compound; space group; case; method; remark; result
α-In2Se3 monolayer (octahedral In down) contacted by W (111); -; -; r²SCAN+rVV10 with HSE06 band edges; "the sheet didn't stay whole; this method failed a lab check: a barrier's change between two contacts, against spectra"; "Ec − EF at the interface -0.233 eV; EF − Ev at the interface 1.77 eV"
Gd2SiO5; P21/c; at 600 K; r²SCAN; -; "frequency ω at which the normalized cumulative κL reaches 50% 60 1/cm; frequency ω at which the normalized cumulative κL reaches 90% 461 1/cm"
Co3(SeO3)3·H2O; P-1; -; r²SCAN+U shifted to the HSE06 gap; -; "n(589 nm) at 33° from c 1.84; refractive index at 589 nm in a direction 57° from the b axis 1.88; n (λ = 589 nm, E at 23° to a) 1.91"
La3Cu4In2; C2/m; -; r²SCAN; -; "stiffness matrix element C44 36.7 GPa; stiffness matrix element C55 14.2 GPa; stiffness matrix element C66 26.0 GPa; stiffness matrix element C15 2.8 GPa; stiffness matrix element C25 -0.3 GPa; stiffness matrix element C35 1.1 GPa"
CsRbNa2Ti2O6; Amm2; +2.4% uniaxial strain along [100]; GGA-PBEsol; without LO-TO splitting; top zone-centre optical mode 803 1/cm
Pb2MgSnSe4; P2/m; +2.25% uniaxial strain parallel to [010]; GGA-PBEsol; -; frequency of the lowest Γ-point optical mode (negative values denote imaginary frequencies) 36.36 1/cm
F-43m SiGe(110) on F-43m CdTe(110); -; -; r²SCAN+rVV10; -; "work of separation 1.11 J m-2; shortest distance across the interface 2.52 Å; interfacial dipole energy 0.81 eV"
Li4MnBr6F; F-43m; -; HSE06; -; calculated band gap in one spin channel 4.61 eV
Bi4Te3S3; R3m; -; r²SCAN+rVV10; -; enthalpy of formation -0.35 eV/atom
ordered Hf0.75Zr0.25O2; P-42m; -; GW (G₀W₀@HSE06); -; calculated lowest direct bandgap 6.647 eV
Tl2UO6; P321; -; HSE06; -; calculated smallest direct gap 2.68 eV
CdI2-type VCl2; -; neutral Va_{V} defect, V-rich limit; r²SCAN+U+rVV10; -; formation energy E_f 3.07 eV
rhombohedral B6As (10-11)/monoclinic SrBi2O4 (100) heterostructure; -; -; r²SCAN+rVV10 with HSE06 band edges; -; "VBO (B6As − SrBi2O4) 1.30 eV; CBO (B6As − SrBi2O4) 1.16 eV"
LiBa2O6I; Fm-3m; -; HSE06; -; calculated lowest direct bandgap 4.411 eV
Fe(SeO4)F; C2/c; -; r²SCAN+U; -; "highest phonon frequency ω_max 959 1/cm; highest zone-center longitudinal optical phonon frequency 958 1/cm; mean phonon frequency 385 1/cm; θD (from mean phonon frequency) 738 K; largest frequency gap in the phonon band structure 285 1/cm; ZPE 71.6 meV per atom"
Nb2Ga3Al3; P-4m2; -; r²SCAN; -; "crystal density 6.35 g cm⁻³; energy above the convex hull of competing phases 37 meV per atom; cohesive energy Ec 4.42 eV/atom; total DOS at the Fermi energy 0.15 per eV per atom"
Sr(N3)F; P21/m; -; r²SCAN; -; "N–N nearest-neighbor distance 1.16 Å; Sr–F nearest-neighbor distance 2.45 Å"
B1 LiBr; -; -; r²SCAN; -; "mean Li Bader volume 3.9 Å^3; mean Br Bader volume 37.2 Å^3"
MnHgS2; P3m1; -; LDA; -; "density of states within about 0.4 eV of the Fermi energy 0.347 states/eV per atom; spin polarisation in the vicinity of the Fermi level -46.17 %; largest single-site spin moment (m_max) 4.129 μB"
BiInS2; P21/m; anion: S; r²SCAN+rVV10; -; hydrolysis energy (forming H2S) 0.03 eV per H₂O
Te2O5; P21; -; r²SCAN; -; "powder d_eff 15.2 pm/V; maximum SHG coefficient d for parallel pump and harmonic polarizations 26.8 pm/V; Miller's rule coefficient Δ 0.433 pm/V"
Ba2LuNpO6; Fm-3m; -; r²SCAN; -; enthalpy of formation -3.46 eV/atom
Fe7Ga; I4/mmm; -; GGA-PBEsol; -; "density of states within about 0.2 eV of the Fermi energy 0.987 states/eV per atom; spin polarisation in the vicinity of the Fermi level -2.35 %; largest single-site spin moment (m_max) 2.296 μB"
NiPd2Cu; P4/mmm; -; r²SCAN; -; atomic volume 13.1 Å^3/atom
Y2SiAs; Cmcm; -; r²SCAN; -; "silicon electric field gradient (Vzz) -4.01 ×10²¹ V/m²; silicon electric field gradient (EFG) asymmetry parameter 0.22; arsenic electric field gradient (Vzz) -2.01 ×10²¹ V/m²; arsenic electric field gradient (EFG) asymmetry parameter 0.57; As quadrupolar coupling magnitude 15.1 MHz; highest nuclear quadrupole resonance frequency of arsenic 7.97 MHz"
ThMg3Rh4; R-3m; -; r²SCAN; -; "thorium electric field gradient (Vzz) 15.2 ×10²¹ V/m²; thorium electric field gradient (EFG) asymmetry parameter 0.00; Th quadrupolar coupling magnitude 1145 MHz; highest nuclear quadrupole resonance frequency of thorium 344 MHz"
MoPt9In2; P4/mmm; -; r²SCAN; -; density of states at the Fermi level with spin-orbit coupling 0.42 per eV per atom
antiperovskite Ni3InN; -; -; PBEsol+DMFT at 600 K with a fixed double counting; -; minimum of the magnetic-ion character at the VBM and at the CBM (DMFT, 0 if gapless or if the gap is set by a wide band) 0.00 %
InSeS2; P1; -; optB86b-vdW; doubtful: it includes the strain energy of another functional's geometry; enthalpy of formation -0.33 eV/atom
CaPd2F6; C2/c; -; r²SCAN; -; "E_above_hull 107 meV per atom; cohesive energy Ec 3.98 eV/atom; crystal density 4.44 g cm⁻³"
Mg2(CH2O2N)(BO3); Ama2; (010) surface; r²SCAN; -; valence band maximum below the vacuum level 7.24 eV
zincblende MgSe; -; H_{i} defect; r²SCAN+rVV10 with HSE06 band edges; -; "(+/−) level relative to the valence band maximum 1.99 eV; (+/−) level's depth below the conduction band minimum 1.68 eV"